First-principles data

PBEsol run on TiCo₂Al₂ (I4mm, #107) finished: volume of the unit cell = 124.6 Å³, number of formula units Z = 2
r2SCAN run on CaAu₂Zn (Pnma, #62) finished: volume of the unit cell (Z = 4) = 323.7 Å³
PET-OMAD-S+D3(BJ) (machine-learned potential) run on CaCl₂ (calcium chloride) (Fm3̄m, #225) finished: volume of the unit cell (12 atoms) = 280.2 Å³
r2SCAN run on ThPtC₆ (P3̄m1, #164) finished: volume of the unit cell = 204.8 Å³, number of atoms in the cell = 16, volume per atom = 12.80 Å³